First-principles data

Task: estimate the HSE06+D3(BJ) result for C6H9AlF3NO (space group P21/c, No. 14).
Answer: unit cell volume (Z = 4) 841.5 Å³ and volume per atom 10.02 Å³

Task: estimate the LDA result for Te (space group P3121) (remark: doubtful: it relaxed to a cell whose proportions differ from the given one's by over 8%).
Answer: unit cell volume (3 atoms) 92.82 Å³

Q: What does r2SCAN give for zincblende tin carbide?
A: The unit cell volume (8 atoms) is 128.9 Å³.

Q: What does SevenNet-l3i5 (machine-learned potential) give for NbWCN (space group Pmm2, No. 25)?
A: The unit cell volume is 87.07 Å³, the number of atoms in the cell is 8 and the volume per atom is 10.88 Å³.